Calculated properties

Task: estimate the HSE06 with spin-orbit coupling result for Cs₂PbO₃ (space group Cmcm).
Answer: valence-band-edge valley splitting calculated with HSE06 0.000 meV